{"formula": "Cs₃P₆N₁₁", "sg": "#213", "xc": "r2SCAN", "d_NN(P–N) [Å]": 1.59, "d_NN(Cs–N) [Å]": 3.05}
{"formula": "Nb2O3", "sg": "C2/c", "xc": "r2SCAN", "remark": "metallic, and in good metals electrons carry most of the heat", "electronic heat conductivity λ_e at 300 K by the Wiedemann–Franz–Lorenz law [W/(m K)]": 11, "B/G ratio": 2.05, "longitudinal speed of sound [km/s]": 7.47, "shear wave velocity [km/s]": 4.06, "Debye velocity [km/s]": 4.53, "Θ_D [K]": 601, "minimum lattice thermal conductivity κ_min [W/(m K)]": 1.7}
{"formula": "SrGe/6H-SiC(0001̄)", "xc": "r2SCAN with HSE06 band edges", "remark": "this method failed its lab check", "barrier height Φ_Bn [eV]": 1.66, "barrier height Φ_Bp [eV]": 1.25}
{"formula": "YNpBr₆", "sg": "#5", "xc": "r2SCAN+rVV10", "d_NN(Y–Br) [Å]": 2.79, "d_NN(Np–Br) [Å]": 2.89}
{"formula": "Rb₂Na₂TiTe₄", "sg": "#21", "xc": "r2SCAN", "remark": "doubtful", "CBM effective mass [m0]": 3.93}
{"formula": "ZrTi₃", "sg": "#59", "xc": "r2SCAN", "average volume per atom [Å^3/atom]": 19}
{"formula": "Ag₄Au₃Ge", "sg": "#71", "xc": "r2SCAN", "average interband ε₂ between 800 and 2500 nm": 39}
{"formula": "LaPd₂Ga₃", "sg": "#191", "case": "(101̄1) facet, top layer LaGa₂, then Pd", "xc": "r2SCAN", "workfunction [eV]": 3.4}
{"formula": "La₂YRhPd₂Sn₃", "sg": "#38", "case": "119Sn Mössbauer spectroscopy", "xc": "r2SCAN", "average Mössbauer isomer shift (IS) referenced to CaSnO₃ or SnO₂ [mm/s]": 1.75}
{"formula": "Y2Se3", "sg": "Fddd", "xc": "r2SCAN+rVV10", "enthalpy of formation [eV atom⁻¹]": -2.2}
{"formula": "Hf₄CoSi", "sg": "#97", "xc": "r2SCAN", "Hf 5d contribution to N(E_F) in states per eV per Hf atom": 0.75, "Co 3d contribution to N(E_F) in states per eV per Co atom": 0.43, "Si 3p contribution to N(E_F) in states per eV per Si atom": 0.092}
{"formula": "Y₅Si₄", "sg": "#62", "xc": "r2SCAN", "N(E_F) [per eV per atom]": 0.70}